Simulation summary

RuGdC$_2$ (Cmcm) | r²SCAN | unscreened plasma energy of free electrons 4.01 eV | least unscreened plasma energy over polarisations 1.71 eV | lowest plasmon 14.66 eV | sunlight absorbed by an opaque piece 50 % | daylight through a 10 nm film 27 % | width of hyperbolic range 0.15 eV
Rh$_4$HfY$_3$ (P4/mmm) | r²SCAN | unscreened plasma energy of free electrons 4.40 eV | least unscreened plasma energy over polarisations 3.90 eV | lowest plasmon 11.39 eV | plasmonic quality −ε1/ε2 at 633 nm 0.39 | sunlight absorbed by an opaque piece 42 % | daylight through a 10 nm film 44 %